Simulation summary

We ran r²SCAN on cubic InAgMgCa in F-43m and found that its interband ε2 (0.5 eV) is 9.3, its interband ε2 (0.75 eV) is 43, its interband ε2 (1 eV) is 51, its interband ε2 (1.25 eV) is 35, its interband ε2 (1.5 eV) is 24 and its interband ε2 (2 eV) is 15. When beta-erbium dihydride in Fm-3m is calculated with r²SCAN, the interband ε2 (3 eV) is 7.2 and the interband ε2 (5 eV) is 4.5. When trigonal AlMnCrC in P-3m1 is calculated with r²SCAN, the interband ε2 (3 eV) is 17 and the interband ε2 (5 eV) is 14. When tetragonal NiCo$_2$Sc$_3$ in P4/mmm is calculated with r²SCAN, the interband ε2 (3 eV) is 16 and the interband ε2 (5 eV) is 9.8.